First-principles data

InBa (Cmmm) by r2SCAN => Re εr at 633 nm wavelength -4.1, dielectric loss factor ε″ at 633 nm wavelength 16
Sr3Mg2Au3In (Amm2) by r2SCAN => Re εr at 633 nm wavelength -7.9, dielectric loss factor ε″ at 633 nm wavelength 13